Simulation summary

| crystal | symmetry | case | functional | remark | result |
|---|---|---|---|---|---|
| Np₂CeK₃S₆ | C2/m | - | HSE06 | - | theoretical bandgap energy 1.64 eV |
| TiSrSiO₅ | C2/c | holes | r2SCAN+SOC | - | Seebeck coefficient at 300 K and a carrier concentration of 1e+18 cm⁻³ 696 μV K⁻¹; Seebeck coefficient at 300 K and a carrier concentration of 1e+19 cm⁻³ 498 μV K⁻¹; Seebeck coefficient at 300 K and a carrier concentration of 1e+20 cm⁻³ 305 μV K⁻¹; Seebeck coefficient at 300 K and a carrier concentration of 1e+21 cm⁻³ 139 μV K⁻¹ |
| GaNiHf | P-62m | - | rev-vdW-DF2 | - | theoretical bandgap energy 0.00 eV |
| In₂ZnTi | P4/mmm | - | SevenNet-l3i5 (machine-learned potential) | - | formation energy per atom -0.10 eV per atom |
| Mo₀.₇₅W₀.₂₅O₃ | P2₁/c | random substitutional alloy | r2SCAN | - | mean atomic volume 13.4 Å3/atom |
| L12 Ni₃Mn | - | +2% uniaxial strain along [001], other dimensions held | PET-OMat-S (machine-learned potential) | - | wavenumber of the lowest-lying optical phonon at the Brillouin zone centre (negative if imaginary) 199.6 cm-1 |
| Ni₂SrAsP | I4mm | - | r2SCAN | - | principal EFG component Vzz at the Sr site -0.98 ×10²¹ V/m²; asymmetry parameter of the electric field gradient at Sr 0.00; modulus of the strontium nuclear quadrupole coupling e²Qq/h 7.26 MHz; frequency of the uppermost Sr NQR line 1.21 MHz; principal EFG component Vzz at the Ni site 1.51 ×10²¹ V/m²; asymmetry parameter of the electric field gradient at Ni 0.09 |
| Cs2CdSn3Se8 | P212121 | Sn on Cd's site, in the growth that favours it most | r2SCAN+rVV10 with HSE06 band edges | - | defect formation energy ΔHD,q (q = +2, EF = EV) -1.96 eV; defect formation energy ΔHD,q (q = 0, EF = EV) 0.56 eV |
| MoLa₂O₆ | I4₁/acd | - | Boltzmann equation in r2SCAN | - | off-diagonal share of the lattice thermal conductivity at 300 K from r2SCAN Boltzmann transport 17.79 %; r2SCAN anisotropy ratio (max/min) of the lattice thermal conductivity κL at 300 K 1.43; lattice thermal conductivity along the least conductive direction at 300 K (r2SCAN) 2.41 W/(m·K); average frequency-normalised phonon broadening at 300 K at the r2SCAN level 3.1 %; BTE-calculated mean phonon thermal conductivity κph at 300 K using the r²SCAN functional 3.10 W/(m·K) |
| Sr2CaMgSe4 | P2/m | electrons | HSE06+SOC | - | (PF/τ)_max (300 K, abs(S) ≥ 100 μV/K) 8.8 ×10¹⁰ W/(m K² s) |
| wurtzite AlN | - | O(N)-Hf(Al) | HSE06 | - | binding energy Eb (p-type limit, EF = Ev, energy released on pairing) -0.62 eV; binding energy Eb (EF = Ev + Eg/2, energy released on pairing) -0.62 eV; binding energy Eb (n-type limit, EF = Ec, energy released on pairing) 1.73 eV; binding energy Eb (neutral defects, energy released on pairing) 1.43 eV |
| film of Cmce Ga(111) on P-3m1 PdTe₂(0001) | - | - | r2SCAN+rVV10 | - | work per unit area to separate the interface into two free surfaces 1.04 J/m²; minimum interfacial distance 2.65 Å; work function difference (Ga minus PdTe₂) -0.415 eV |
| CuSr₂Ge₃ | Fmmm | - | r2SCAN | - | real part of the dielectric function at 633 nm 11; absorptive part ε2 of the complex permittivity for 633 nm light 18 |
| MoP2O8 | P21212 | - | r2SCAN+rVV10 | - | shear modulus G 29.1 GPa; Young's modulus (Y) 73.8 GPa; Poisson's ratio 0.27; ρ 3.49 g cm⁻³; bulk modulus under hydrostatic loading 46.8 GPa; universal elastic anisotropy (AU) 5.6 |
| film of F-43m ZnS(100) on I-42d CaGeN₂(001) | - | - | r2SCAN+rVV10 | - | work per unit area to separate the interface into two free surfaces 2.70 J/m²; minimum interfacial distance 1.97 Å; interfacial dipole energy 3.06 eV |
| Ga₅PAs₄ | I-4m2 | - | r2SCAN | - | formation energy per atom -0.47 eV per atom |
| RhSrSi₃ | I4mm | - | r2SCAN | - | theoretical bandgap energy 0.00 eV |
| Zn₂Eu₃Sb₃O₁₄ | R-3m | - | r2SCAN | - | electron mass m* in the basal (ab) plane 10 m₀; me* along c 5.8 m₀ |
| TiPrN₂(101) surface | Pmmn | - | r2SCAN | - | work function 2.82 eV |
| ScAlB₂O₆ | R-3 | - | GW (G0W0 from r2SCAN) | - | theoretical smallest valence-to-conduction band separation at the same k-point 8.28 eV; Z_VBM 0.80; quasiparticle weight at the conduction band minimum 0.80 |
| WGaTe₃ | P3 | - | HSE06 | - | theoretical smallest valence-to-conduction band separation at the same k-point 1.44 eV; theoretical Eg^SOC 0.99 eV |
| VMg₂O₃ | P-3m1 | - | r2SCAN+U | - | formation energy per atom -2.74 eV per atom |
| Pt₃Rh₁₂Cr | P4/mmm | - | r2SCAN | - | formation energy per atom -0.06 eV per atom |
| Ge₃Si₂ | I4₁/amd | - | r2SCAN | - | a 3.943 Å; unit cell dimension c 27.84 Å; ρ 4.206 g cm⁻³; mean nearest-neighbor separation 2.401 Å |
| UPS(100) surface | P4/nmm | 5.6 Å film | PBEsol | - | net magnetization 0.69 μ_B/atom |
| In3AlO6 | Ia-3 | - | r2SCAN | - | r2SCAN high-frequency relative permittivity 4.02 |
| K₅H₄F | R-3m | - | vdW-DF3-opt2 | - | mean atomic volume 21.2 Å3/atom |
| aluminum yttrium zirconium oxide glass (Y/(Al+Y+Zr) = 0.4, Zr/(Al+Y+Zr) = 0.05) | - | - | r2SCAN+rVV10 | a learned potential made the glass; this method failed its lab check; its conductivities tend to be low | harmonic Allen-Feldman heat conductivity at 300 K 1.01 W/(m·K); thermal diffusivity κ/(ρc) at 300 K 0.427 mm²/s |
| Pb₃Ba₂O₈ | C2/m | - | r2SCAN | - | energy above the ground-state hull 2 meV atom⁻¹; E_coh per atom 4.40 eV per atom; ρ 7.37 g cm⁻³; DFT+SOC formation energy -1.637 eV per atom |
| Zr₃C₂ | P-3m1 | - | vdW-DF3-opt2 | - | mean atomic volume 15.5 Å3/atom |
| CaPd4InSn2 | R-3m | - | r2SCAN | - | shear modulus G 26.2 GPa; Young's modulus (Y) 71.6 GPa; Poisson's ratio 0.36; ρ 9.11 g cm⁻³; bulk modulus under hydrostatic loading 78.1 GPa; universal elastic anisotropy (AU) 1.2 |
| Mn₃Co₂O₈ | Pmn2₁ | - | r2SCAN | without LO-TO splitting | highest optical phonon frequency at Γ 696 cm-1 |